First-principles data

Calculations on Li2InAlSe4 [I-42m] with mBEEF (remark: doubtful: it includes the strain energy of another functional's geometry) yield a formation energy per atom of -1.1 eV/atom.

With r2SCAN+rVV10, we obtain for Hf6NO [R-3] a formation energy per atom of -1.3 eV/atom.

With r2SCAN+U+rVV10, we obtain for Ti2IBr2Cl [Pmn21] a formation energy per atom of -1.4 eV/atom.

Calculations on MgSnH6 [R-3] with RPA@r2SCAN yield a formation energy per atom of 0.2 eV/atom.

Calculations on Li4SrCS [P-6m2] with MACE-MPA-0 (machine-learned potential) yield a formation energy per atom of -0.1 eV/atom.

With r2SCAN+rVV10, we obtain for TlBF4 [Pnma] a formation energy per atom of -2.8 eV/atom.

Calculations on Ag2CdO4 [I41/a] with r2SCAN meta-GGA yield a formation energy per atom of -0.5 eV/atom.

Calculations on InOPd2Ti3 [Fd-3m] with DFT (PBEsol) yield a formation energy per atom of -1.1 eV/atom.

With r2SCAN+rVV10, we obtain for AgGeSiTe4 [P2/c] a formation energy per atom of 0.0 eV/atom.

Calculations on LaCe5IrSe2 [Amm2] with r2SCAN meta-GGA yield a formation energy per atom of -1.0 eV/atom.

Calculations on CN2O2Y2 [P63/mmc] with DFT (PBEsol) yield a formation energy per atom of -2.3 eV/atom.

Calculations on Cu4S5 [R3m] with r2SCAN+rVV10 yield a formation energy per atom of -0.2 eV/atom.

With r2SCAN meta-GGA, we obtain for Pb4EuSb3O13 [Cm] a formation energy per atom of -1.7 eV/atom.

With r2SCAN+rVV10, we obtain for AmNaSe2 [R-3m] a formation energy per atom of -1.7 eV/atom.

With PET-OMat-S (machine-learned potential), we obtain for Nb3Ta4 [P6/mmm] a formation energy per atom of 0.1 eV/atom.

Calculations on C12H10N2O4S [P-1] with r2SCAN+rVV10 yield a formation energy per atom of -0.1 eV/atom.